Simulation summary

With DFT-r2SCAN, we obtain for SnTi$_{16}$Pb$_{14}$BaO$_{48}$ [P4mm] a unit-cell volume of 1062 Å³ and a number of atoms in the cell of 80.